VTi₃Sr₄N₈ [P4mm]; r2SCAN meta-GGA; density ρ: 4.76 g/cc; ΔE vs. competing phases: 31 meV per atom; cohesive energy per atom: 5.54 eV per atom
GaRb₃O₃ [C2/m]; HSE06 hybrid DFT; calculated smallest direct gap: 4.09 eV; calculated SOC-corrected band gap: 4.09 eV